Calculated properties

Li2ZnF4 (#74) by HSEsol → unit cell volume (Z = 4) 284.2 Å³, volume per atom 10.15 Å³
TaNb12Al3 (#47) by r2SCAN → unit cell volume (16 atoms) 282.4 Å³
VMnPd3 (#15) by r2SCAN → cell volume 293.0 Å³, number of formula units Z 4
Na2H4O2BrI (Pmm2) by MACE-MPA-0 (machine-learned potential) → unit cell volume (Z = 1) 183.3 Å³, volume per atom 18.33 Å³
Y4Ir4B7 (#1) by r2SCAN → unit cell volume 199.5 Å³, number of atoms in the cell 15
Li2Cu3H (P-3m1) by optB86b-vdW → unit-cell volume (Z = 1) 62.64 Å³, volume per atom 10.44 Å³
Mg3Ag8Be (#38) by PBEsol → cell volume (Z = 4) 789.1 Å³
ZrPdAu (#62) by r2SCAN → unit cell volume 215.3 Å³, number of formula units Z 4
CaAuAgGe2 (F222) by PET-MAD-S 1.6 (machine-learned potential) → unit-cell volume (Z = 4) 405.7 Å³
pirquitasite (AZTS) (#82) by SevenNet-0 (machine-learned potential) → unit cell volume 379.5 Å³, number of formula units Z 2
Sn4SbAs2 (#5) by PBEsol → unit cell volume 411.3 Å³, number of atoms in the cell 14
c-Zr3N4 (I-43d) by vdW-DF3-opt2 → unit cell volume (Z = 4) 306.3 Å³
ScGeSe3 (#162) by r²SCAN+rVV10 → unit cell volume (Z = 2) 249.7 Å³
Sr2Zn2TiN4 (#2) by r2SCAN → unit cell volume 268.0 Å³, number of atoms in the cell 18
Au3In (#221) by rev-vdW-DF2 → conventional cell volume (Z = 1) 73.93 Å³
TiIrRh2 (#123) by SOGGA → unit cell volume (Z = 1) 54.83 Å³